Simulation summary

At the DFT (r2SCAN) level, a dilute Cu solute in W2B2C in P63/mmc shows a heat of solution of Cu of 3.52 eV, a heat of solution of Cu at saturation of 3.52 eV, a change of volume by one atom of Cu of -1.5 Å³ and an excess of the heat at saturation over that from the element of 0.00 eV.